Calculated properties

| formula | symmetry | case | method | result |
|---|---|---|---|---|
| La7Fe2Zn | P4/mbm | - | DFT-r2SCAN | mean spins with what they induce (Fe) 1.48 μB |
| KV(SO4)2 | R-3, No. 148 | - | r2SCAN+U | other spins edge below the valence band top 1.50 eV; other spins edge above the conduction band bottom 1.31 eV |
| BiCrPoO6 | P-31c, No. 163 | - | DFT-r2SCAN | mean electron effective mass 1.70 m_e |
| C10H4F4O2 | P-1, No. 2 | - | r2SCAN+rVV10 | volume 11 Å³/atom |
| Hf0.938Cr0.062O2 | P2_1/c, No. 14 | substitutionally disordered alloy | DFT-HSE06 | theoretical band gap 2.7 eV |
| Li2BaCaP2 | P-3m1 | at 300 K | DFT-r2SCAN | lattice thermal conductivity within one 100 nm grain (a) 1.4 W/(m K); lattice thermal conductivity within one 100 nm grain (b) 1.4 W/(m K); lattice thermal conductivity within one 100 nm grain (c) 0.79 W/(m K) |
| GaIn5As3Sb3 | Pmm2, No. 25 | - | SevenNet-l3i5 (machine-learned potential) | shear modulus (Hill average) 17.37 GPa; Young's modulus (Hill average) 45.76 GPa; Poisson's ratio (Hill average) 0.317; Vickers hardness (empirical estimate) 2.623 GPa; longitudinal speed of sound in a polycrystal 3.475 km/s; transverse speed of sound in a polycrystal 1.798 km/s |
| Cu2HgSnSe2Te2 | C2, No. 5 | sulfur at the selenium position, 1 in 8 | HISS | density of states within about 0.4 eV of the Fermi level 0.012 states/eV per atom |